hexagonal Be3F9RbZn [P-6c2, #188] | r2SCAN | rms displacement at 298 K (F, c) 0.157 Å | rms displacement at 298 K (F, perpendicular to c) 0.134 Å
trigonal Ca2Se3Sn [P-3m1, #164], fixed Ca2SnS3 cell | M11 | calculated band gap 5.73 eV
hexagonal Au6La2Si3 [P-62m, #189] | PBEsol with spin–orbit coupling | superconducting gap 0.095 meV | London penetration depth 78 nm | coherence length 600 nm | Sommerfeld coefficient with phonon enhancement 17 mJ/(K² mol of formula units) | states of both spins at Fermi level 0.43 per eV per atom | plasma energy 3.1 eV
orthorhombic Ga3Sc3Si [Imm2, #44] | r2SCAN | resistivity times mean free path along worst axis 22.5 ×10⁻¹⁶ Ω m² | spin polarisation of current 18 %
orthorhombic CSi2Sn [Fmm2, #42] | r2SCAN | volume 18.7 Å³/atom
monoclinic Cu2O2Pb [C2/c, #15] | r2SCAN | shear modulus 19.6 GPa | Young's modulus 52.8 GPa | Poisson ratio 0.35 | density 8.09 g/cm³ | hydrostatic bulk modulus 53.1 GPa | universal anisotropy index 0.73
Ba5SnTe6 [C2/m], Sn on Te's site, site 4i at 0.26 0 0.74, in the growth that favours it most | r2SCAN+rVV10 with HSE06 band edges (remark: further charges may be stable) | formation energy with Fermi level in mid gap 2.96 eV
orthorhombic N2OSi2 [Cmc2_1, #36], F_O defect | HSE06 | transition level above valence band (+1/-1) 3.88 eV | transition level below conduction band (+1/-1) 2.72 eV
MgCdTeSe [R3m], Li on Mg's site, in the growth that favours it most | r2SCAN+rVV10 with HSE06 band edges | formation energy with Fermi level at valence band top (charge 0) 0.55 eV | formation energy with Fermi level at valence band top (charge -1) 0.66 eV
cubic Cs2H6Si [Fm-3m, #225] | AM05 | volume 16.9 Å³/atom
rhombohedral F6OsPb [R-3, #148] | MACE-MPA-0 (machine-learned potential) | elastic constant C44 13.45 GPa | Poisson's ratio (Hill average) 0.197 | longitudinal speed of sound in a polycrystal 1.947 km/s | transverse speed of sound in a polycrystal 1.196 km/s | elastic Debye temperature 150.3 K
inyoite (CaB3O3(OH)5·4H2O) | LAK | elastic constant C33 54.1 GPa | elastic constant C44 21.6 GPa | elastic constant C66 13.9 GPa
cubic Ir (100)/tetragonal BaSrTi2O6 (110) [perovskite (100)] interface | r2SCAN+rVV10 (remark: this method failed a lab check: work of separation) | work of separation 2.96 J/m²
hexagonal KMo3Te3 [P6_3/m, #176], (11-20) surface, top layer Te, then Te and Mo | r2SCAN+rVV10 | work function 3.92 eV
trigonal C12Ge6Ta9Ti4V5 [P3m1, #156] | r2SCAN | volume 12.3 Å³/atom
orthorhombic InS5Sr2Tb [Cmc2_1, #36] | HSE06 (remark: 4f levels left out) | calculated least direct gap 2.80 eV
cubic Ca6Ge2O [Fm-3m, #225], free holes | r2SCAN with spin–orbit coupling (remark: The undoped crystal's own electrons and holes change the coefficient by 10 μV/K or more up to 10¹⁹ per cm³ at 600 K and up to 10²⁰ at 900 K, and the second set's often at heavier doping and lower temperature too. Those values, of which some even have their sign reversed, hang on the gap, and on giving electrons and holes the same relaxation time. r2SCAN usually makes a gap too narrow. HSE06 gives these bands a gap of 0.79 eV) | highest power factor over relaxation time (300 K) 23 ×10¹⁰ W/(m K² s) | highest power factor over relaxation time (600 K) 33 ×10¹⁰ W/(m K² s) | highest power factor over relaxation time (900 K) 39 ×10¹⁰ W/(m K² s)
monoclinic O4PoTi [Cc, #9] | r2SCANh | volume 11.9 Å³/atom
hexagonal Ba3HfS9Ta2 [P6_3/mmc, #194] | r2SCAN | volume 24.1 Å³/atom
CdUBr6 [C2/m] | r2SCAN+rVV10 | magnetisation 0.086 T
trigonal Al2BaO8Ti2 [P-3, #147] | r2SCAN | rms displacement at 298 K (O, c) 0.110 Å | rms displacement at 298 K (O, perpendicular to c) 0.116 Å
monoclinic BeCsF4Rb [P2_1/m, #11] | r2SCAN | energy above hull 20 meV/atom | cohesive energy 4.54 eV/atom | density 3.82 g/cm³
Ga3Al2P4Sb [Imm2], (010) surface, 5.9 Å film | PBEsol | work function 4.91 eV
LaAs2 [P21/c] | r2SCAN | bulk modulus 65 GPa
Rh3Ir2Pd [P4/mmm] | r2SCAN | interband ε2 (3 eV) 15 | interband ε2 (5 eV) 4.3
amorphous Si0.9Nd0.1O1.95 on GaN | dielectric-dependent PBE0 (remark: a learned potential made the glass; 4f levels left out) | calculated insulator gap 8.704 eV
monoclinic MgO24P6Sb2V4 [C2, #5] | r2SCAN+U shifted to the HSE06 gap | refractive index at long wavelengths 1.99 | electronic permittivity 3.94 | refractive index at 589 nm 2.01 | birefringence at long wavelengths 0.298 | birefringence at 589 nm 0.442 | onset of direct absorption at 1 per μm 1.34 eV
tetragonal AsGa3La2Pt4 [P-4m2, #115] | r2SCAN | states at the Fermi level per eV per atom of its element (La 5d) 0.75 | states at the Fermi level per eV per atom of its element (La 4f) 0.077 | states at the Fermi level per eV per atom of its element (Pt 5d) 0.31 | states at the Fermi level per eV per atom of its element (Ga 4s) 0.063 | states at the Fermi level per eV per atom of its element (Ga 4p) 0.50 | states at the Fermi level per eV per atom of its element (As 4s) 0.050
hexagonal GeHfRu [P-62m, #189] | r2SCAN | mean interband ε2 from 800 to 2500 nm 21
Fm-3m CaF2(111) on I4/m Ga2Te5(100) | r2SCAN+rVV10 with HSE06 band edges | valence offset (film less substrate) -3.54 eV | conduction offset (film less substrate) 4.46 eV
tetragonal CuKNa4O2Se [P4/mmm, #123], uniaxial strain ∥ [001]: -3% | PBEsol | volume 20.2 Å³/atom
rhombohedral Al2MgSe4 [R-3m, #166] | PET-OMat-S+D3(BJ) (machine-learned potential) | energy of formation -0.94 eV/atom